DFT results

## Ir2P (110) deposited on ZnAs (010)
r²SCAN+rVV10 results
smallest cross-interface atomic separation: 2.45 Å
interface dipole (ID): 0.26 eV

## orthorhombic CoPSe (Pca2_1)
r2SCAN meta-GGA results
bulk elastic modulus: 142 GPa